Computed values

Crystal  Space group  System  Method  Result
Ti₂Nb₂MoCo₃  P4mm  2/2 SL  MS-B86bl  net magnetic moment μ 0.46 μB/atom
Rb₃SI  Pnma  -  r2SCAN+rVV10  E_above_hull 23 meV atom⁻¹; cohesion energy 2.80 eV/atom; crystallographic density D_x 3.28 g/cm³; formation energy with SOC -1.392 eV/atom
FrSrAt3  Cmcm  -  r2SCAN+rVV10  E_above_hull 0.0 meV atom⁻¹; crystallographic density D_x 6.16 g/cm³; formation energy with SOC -1.509 eV/atom
Co₃Ni₂  C2/m  -  DFT (r2SCAN)  lowest zone-centre optic mode frequency (negative when imaginary) 186.4 cm-1